Calculations on B1 YAs with PET-OMAD-S (machine-learned potential) yield a unit cell volume (8 atoms) of 190.0 Å³.
Calculations on rock-salt HfC (#225) with HSE06 yield a unit cell volume of 99.92 Å³, a number of atoms in the cell of 8 and a volume per atom of 12.49 Å³.
With r2SCAN+rVV10, we obtain for C15H11N3O6 (P-1) a unit cell volume of 686.7 Å³, a number of atoms in the cell of 70 and a volume per atom of 9.810 Å³.
Calculations on Be<sub>3</sub>N<sub>2</sub> (#62) with r²SCAN yield a unit cell volume of 144.0 Å³, a number of formula units Z of 4 and a volume per atom of 7.200 Å³.
With r2SCAN+U, we obtain for Ni<sub>8</sub>La<sub>12</sub>O<sub>27</sub> (#8) a unit cell volume (Z = 2) of 1230 Å³ and a volume per atom of 13.09 Å³.
Calculations on C₄CaCo₄Sr (I422, tetragonal) with r2SCAN+rVV10 yield a unit cell volume of 297.1 Å³ and a number of formula units Z of 2.
With PBEsol, we obtain for Ta<sub>2</sub>HfN (#36) a unit cell volume (16 atoms) of 242.2 Å³ and a volume per atom of 15.14 Å³.
With PBEsol, we obtain for IrNbMg<sub>2</sub> (#216) a unit cell volume of 258.4 Å³ and a number of atoms in the cell of 16.
With SevenNet-l3i5 (machine-learned potential), we obtain for AuCuGa2Se4 (I-4) a unit cell volume (Z = 2) of 385.7 Å³ and a volume per atom of 24.11 Å³.
Calculations on CuSc<sub>6</sub>P<sub>2</sub> (#189) with r2SCAN+D3(BJ)-ATM yield a unit cell volume of 170.5 Å³ and a number of formula units Z of 1.
Calculations on NiLiP (#62) with PBE yield a unit cell volume of 150.3 Å³, a number of formula units Z of 4 and a volume per atom of 12.52 Å³.
Calculations on Al<sub>6</sub>Ga<sub>5</sub>Ca<sub>3</sub> (#59) with r²SCAN yield a unit cell volume (28 atoms) of 571.8 Å³.